DFT results

According to r²SCAN+U, monoclinic ErCu(TeO3)2Cl (P2_1/c) has a largest spin moment within a sphere without 4f moments of 0.71 μB and a best other order less best altermagnet of -3.3 meV per magnetic atom.